## LaAl₄ (#139)
r2SCAN meta-GGA results
% change in a per 1% change in cell volume: 0.39
axial strain εc (%) at a volume strain of 1%: 0.22

## K₃(B₁₂H₁₂)I (#166)
r2SCAN meta-GGA results
% change in a per 1% change in cell volume: 0.31
axial strain εc (%) at a volume strain of 1%: 0.39